Formula  Symmetry  System  Theory  Frequency below which heat is carried (50%) [cm-1]  Frequency below which heat is carried (90%) [cm-1]
Sr₃Mn₂O₆  I4/mmm  absolute temperature 600 K  r2SCAN+U  77  328
MoPO4  Cmcm  at 600 K  r2SCAN+U  76  184
Sr₅Si₂P₆  Pbam  absolute temperature 300 K  r2SCAN+rVV10  57  178
AcSI  R3̄m  absolute temperature 300 K  r2SCAN+rVV10  37  80
low-temperature tetragonal (LTT) Nd₂NiO₄  -  absolute temperature 300 K  r2SCAN+U  60  254
SnIrS  P2₁/c  absolute temperature 600 K  r2SCAN  50  101
MnCrF₅  C2/c  absolute temperature 300 K  r2SCAN+U  100  421
magnesium fluorosilicate (MgSiF₆)  R3̄  absolute temperature 300 K  r2SCAN  84  259